{"formula": "tetragonal AuLiCuPSe4", "sg": "I-4", "xc": "PBEsol+D4", "unit cell volume [Å³]": 338.9, "number of atoms in the cell": 16}
{"formula": "rock-salt plutonium antimonide", "xc": "MS1", "cell volume V [Å³]": 235.5, "number of formula units Z": 4}
{"formula": "monoclinic Y4NiS3", "sg": "P2/c", "xc": "DFT (r2SCAN)", "unit-cell volume [Å³]": 345.3, "number of atoms in the cell": 16}
{"formula": "tetragonal Sr2Pd3AuBi4", "sg": "P-4m2", "xc": "DFT-PBEsol", "unit cell volume [Å³]": 255.0, "number of formula units Z": 1, "volume per atom [Å³]": 25.50}
{"formula": "2H-CuScO2", "sg": "P63/mmc", "xc": "rigid-ion Morse (force field)", "volume of the conventional unit cell [Å³]": 101.8, "number of atoms in the cell": 8, "volume per atom [Å³]": 12.72}
{"formula": "monoclinic Cs2Li2PuS4", "sg": "C2/m", "xc": "r2SCAN+rVV10", "volume of the unit cell [Å³]": 462.6, "number of atoms in the cell": 18, "volume per atom [Å³]": 25.70}
{"formula": "rhombohedral IrCo4Pt2", "sg": "R3m", "xc": "DFT-PBEsol", "unit cell volume (hexagonal axes) [Å³]": 264.0, "number of atoms in the cell": 21}
{"formula": "stannite copper cobalt tin selenide", "xc": "r2SCAN+rVV10", "cell volume [Å³]": 357.0, "number of atoms in the cell": 16, "volume per atom [Å³]": 22.31}
{"formula": "Ta2Pd3", "sg": "I4/mmm", "xc": "DFT (r2SCAN)", "unit-cell volume [Å³]": 158.6, "number of atoms in the cell": 10}
{"formula": "LiGaS2", "sg": "Pmc21", "xc": "vdW-DF3-opt2", "unit-cell volume (8 atoms) [Å³]": 158.9}
{"formula": "Ge2SbAlSe5", "sg": "P3m1", "xc": "rev-vdW-DF2", "unit-cell volume (Z = 1) [Å³]": 210.3}
{"formula": "Ta8ZnAl", "sg": "P4/mmm", "xc": "DFT (r2SCAN)", "unit cell volume (Z = 1) [Å³]": 172.7}